First-principles data

Calculations on Cd4S3Se (No. 215) with r²SCAN+rVV10 yield a max. AOFM for longitudinal acoustic waves of 9.34 10⁻¹⁵ s³/kg, a largest Brillouin scattering figure of merit n⁷p²/ρv of 38.0 10⁻⁹ m² s/kg, a mean refractive index change per unit pressure of -3.10 10⁻³ per GPa and a max. stress optical coefficient (SOC) of 36.57 per TPa.